First-principles data

| Compound | Space group | Case | Functional | Result |
|---|---|---|---|---|
| C10H20CuN2O6 | P2_1/c | - | r2SCAN+rVV10 shifted to the HSE06 gap | refractive index at 589 nm (at 13° from a) 1.50; refractive index at 589 nm (along b) 1.52; refractive index at 589 nm (at 36° from c) 1.60 |
| Co2Fe6N | I4/mmm | - | DFT (r2SCAN) | field gradient Vzz (Co) 1.26 ×10²¹ V/m²; field gradient's asymmetry (Co) 0.00; quadrupole coupling size (Co) 12.8 MHz; highest NQR line (Co) 2.74 MHz; field gradient Vzz (N) -2.51 ×10²¹ V/m²; field gradient's asymmetry (N) 0.00 |
| AuNi2Pt | P4/mmm | - | DFT (r2SCAN) | mean interband ε2 from 800 to 2500 nm 52 |
| RbS4SbSr | P2_1/m | - | r2SCAN+rVV10 | distance to the next valence band 0.01 eV |
| Pd7Sb3 | C2/m | - | DFT (r2SCAN) | formation energy -0.37 eV/atom |
| Gd3InS6 | Pnnm | - | DFT (r2SCAN) | nearest neighbours (In–S) 2.46 Å; nearest neighbours (Gd–S) 2.75 Å |
| InTaO4 | Pnc2 | - | DFT (r2SCAN) | strongest Raman line 423 cm-1; strongest Raman line percent of area 21; strongest Raman line efficiency 160 ×10⁻⁹ per cm per sr; total Raman efficiency 790 ×10⁻⁹ per cm per sr; mean electronic permittivity 4.56 |
| GaNbOs2(211) | Fm-3m | - | DFT (r2SCAN) | surface energy 2.93 J/m2 |
| Al2CNb3 | P4_132 | - | anisotropic Eliashberg theory in r2SCAN | superconducting temperature by anisotropic Eliashberg theory in r2SCAN, with any correction for spin-orbit coupling 0.0 K |
| FrGdS4 | P4/nbm | - | hybrid DFT (HSE06) | calculated least direct gap 2.10 eV; calculated band gap with spin-orbit coupling 2.06 eV |
| O6RhSbTi | P4_2nm | - | DFT (r2SCAN) | volume 10.9 Å³/atom |
| CoNi2Rh | Ama2 | - | DFT (r2SCAN) | magnetisation 1.16 T; spin polarisation at Fermi level -71 % |
| GdWN3 | P21/m | - | DFT (r2SCAN) | electron mass (along b) 0.90 m_e; electron mass (at 14° from [101]) 0.98 m_e; electron mass (at 7° from [10−1]) 1.6 m_e |
| Hf2RhTi3 | R-3m | - | DFT (r2SCAN) | lattice constant a 5.541 Å; lattice constant c 12.14 Å; density 9.311 g/cm³; mean distance to the nearest neighbour 2.721 Å; mean distance from Ti to its 12 nearest neighbours 2.905 Å |
| RTP (O5PRbTi) | - | native oxygen interstitial | r2SCAN with HSE06 band edges | transition level above valence band (+3/+2) 0.31 eV; transition level below conduction band (+3/+2) 4.47 eV; transition level below conduction band (+2/+1) 3.70 eV; transition level above valence band (+1/0) 1.64 eV; transition level below conduction band (+1/0) 3.15 eV |
| chalcopyrite AgGaS2 | I-42d | - | DFT (r2SCAN) | mean phonon frequency (Ag) 69 cm-1; mean phonon frequency (Ga) 180 cm-1; mean phonon frequency (S) 264 cm-1 |